First-principles data

According to PET-OMat, harmonic, at constant volume, on a structure that the potential relaxed and DFT didn't, monoclinic FeBaSi2O6 (space group C2/c, #15) (element: Fe) has a constant-volume heat capacity CV at 298 K (MLIP, harmonic approximation) of 177 J/(mol K). At the PET-OMAD-S (machine-learned potential) level, hexagonal Be (space group P63/mmc, #194) shows a lowest optical-branch frequency at the BZ center (negative for an imaginary mode) of 466.2 cm⁻¹, a mean coefficient of linear thermal expansion at T = 300 K of 12.83 ppm/°C, an in-plane (⊥ c) coefficient of linear thermal expansion at 300 K of 13.91 ppm/°C, a c-axis coefficient of thermal expansion (CTE) at 300 K of 10.67 ppm/°C, a Gruneisen gamma at 300 K of 1.380 and a molar heat capacity at constant pressure and 300 K of 15.93 J/(mol K). In experiments on it, the linear thermal expansion coefficient is 11.6 10⁻⁶/K (hcp, 293 K), the linear thermal expansion coefficient is 12.3 10⁻⁶/K (hcp, in the basal plane, 293 K), the linear thermal expansion coefficient is 11 10⁻⁶/K (A3, single crystal, along c), the Grüneisen parameter is 1.18 (from cV/beta extrapolated to 0 K) and the heat capacity is 17 J/(mol K) (hexagonal). At the PET-OMAD-S (machine-learned potential) level, cubic Sn6YLa (space group Fm-3m, #225) shows a mean coefficient of linear thermal expansion at T = 300 K of 17.43 ppm/°C, a Gruneisen gamma at 300 K of 1.918, a molar heat capacity at constant pressure and 300 K of 202.32 J/(mol K) and a S(298.15 K) of 393.12 J/(mol K). At the PBEsol level, rhombohedral NaHF2 (space group R-3m, #166) shows a S(298.15 K) of 88.36 J/(mol K). When it is measured, the standard entropy is 90.9 J/(mol K) (298 K). At the PBEsol level, cubic Al3Cu (space group Pm-3m, #221) shows a lowest optical-branch frequency at the BZ center (negative for an imaginary mode) of 113.8 cm⁻¹, a mean coefficient of linear thermal expansion at T = 300 K of 21.05 ppm/°C, a Gruneisen gamma at 300 K of 2.428, a molar heat capacity at constant pressure and 300 K of 96.88 J/(mol K) and a S(298.15 K) of 124.72 J/(mol K). According to PBEsol, B1 YN has a mean coefficient of linear thermal expansion at T = 300 K of 8.221 ppm/°C, a Gruneisen gamma at 300 K of 1.753, a molar heat capacity at constant pressure and 300 K of 42.06 J/(mol K) and a S(298.15 K) of 41.88 J/(mol K). In experiments on it, the heat capacity is 39.3 J/(mol K) (298 K) and the standard entropy is 37.67 J/(mol K) (298 K). According to PET-OMAD, anharmonic (SCPH), at 300 K (on a structure that the potential relaxed and DFT didn't), tetragonal AuZr2H2 (space group I4/mmm, #139) (temperature: 300) has a MLIP-based SCPH volume V at T = 300 K of 13.30 Å^3/atom and a vibrational entropy at 300 K by SCPH in a learned potential of 126.5 J/(mol K). According to PBEsol, Mg8Sn3Ge (space group Pm-3m) has a mean coefficient of linear thermal expansion at T = 300 K of 16.47 ppm/°C, a Gruneisen gamma at 300 K of 1.440, a molar heat capacity at constant pressure and 300 K of 287.5 J/(mol K) and a S(298.15 K) of 401.2 J/(mol K). According to PET-OMAD-S (machine-learned potential), Heusler InPd2Sc has a lowest optical-branch frequency at the BZ center (negative for an imaginary mode) of 94.09 cm⁻¹, a mean coefficient of linear thermal expansion at T = 300 K of 14.97 ppm/°C, a Gruneisen gamma at 300 K of 2.405, a molar heat capacity at constant pressure and 300 K of 99.16 J/(mol K) and a S(298.15 K) of 157.48 J/(mol K). According to PBEsol, quasi-harmonic to first order, at constant pressure, tetragonal NbLaO4 (space group I41/amd, #141) has a PBEsol specific heat at constant pressure at 300 K of 118.8 J/(mol K). At the PET-OMAD-S (machine-learned potential) level, NaInS2 (space group R-3m) shows a lowest optical-branch frequency at the BZ center (negative for an imaginary mode) of 121.2 cm⁻¹, a mean coefficient of linear thermal expansion at T = 300 K of 21.22 ppm/°C, an in-plane (⊥ c) coefficient of linear thermal expansion at 300 K of 18.96 ppm/°C, a c-axis coefficient of thermal expansion (CTE) at 300 K of 25.73 ppm/°C, a Gruneisen gamma at 300 K of 1.588 and a molar heat capacity at constant pressure and 300 K of 96.32 J/(mol K). At the a learned potential, harmonic, at constant volume, on a structure that the potential relaxed and DFT didn't level, cubic OsMgCaH6 (space group F-43m, #216) (element: H) shows a constant-volume heat capacity CV at 298 K (MLIP, harmonic approximation) of 110.7 J/(mol K). At the PBEsol level, RuCu (space group P-6m2) shows a lowest optical-branch frequency at the BZ center (negative for an imaginary mode) of 126.0 cm⁻¹, a mean coefficient of linear thermal expansion at T = 300 K of 10.31 ppm/°C, an in-plane (⊥ c) coefficient of linear thermal expansion at 300 K of 7.068 ppm/°C, a c-axis coefficient of thermal expansion (CTE) at 300 K of 16.80 ppm/°C, a Gruneisen gamma at 300 K of 2.327 and a molar heat capacity at constant pressure and 300 K of 49.96 J/(mol K). At the self-consistent phonons (a learned potential corrected by r²SCAN, on DFT's structure as the potential relaxed it when warm) level, rhombohedral AgLiBr2 (space group R-3m, #166) (temperature: 300) shows a static frequency of the softest supercell mode at 300 K from SCPH with an r2SCAN-corrected MLIP of 28 cm⁻¹, a SCPH static frequency of the lowest cell-doubling phonon at 300 K with an r2SCAN-corrected MLIP of 28 cm⁻¹, a static SCPH frequency of the lowest zone-center optical mode at 300 K using an r2SCAN-corrected MLIP of 45 cm⁻¹, an anharmonicity metric σA (SCPH, T = 300 K, relaxed with an MLFF corrected to the r2SCAN level) of 0.51, a SCPH lattice vibrational free energy at 300 K (r2SCAN-corrected machine-learned force field) of -61.5 meV per atom and a S_vib (300 K, SCPH, r2SCAN-corrected MLIP) of 179.6 J/(mol K). At the PBEsol level, pyrite-type OsTe2 shows a lowest optical-branch frequency at the BZ center (negative for an imaginary mode) of 97.67 cm⁻¹, a mean coefficient of linear thermal expansion at T = 300 K of 6.189 ppm/°C, a Gruneisen gamma at 300 K of 1.524, a molar heat capacity at constant pressure and 300 K of 71.88 J/(mol K) and a S(298.15 K) of 100.35 J/(mol K). At the PET-OMAD-S (machine-learned potential) level, D022-Ga3Ti shows a lowest optical-branch frequency at the BZ center (negative for an imaginary mode) of 113.1 cm⁻¹, a mean coefficient of linear thermal expansion at T = 300 K of 14.12 ppm/°C, an in-plane (⊥ c) coefficient of linear thermal expansion at 300 K of 11.39 ppm/°C, a c-axis coefficient of thermal expansion (CTE) at 300 K of 19.57 ppm/°C, a Gruneisen gamma at 300 K of 1.721 and a molar heat capacity at constant pressure and 300 K of 96.24 J/(mol K).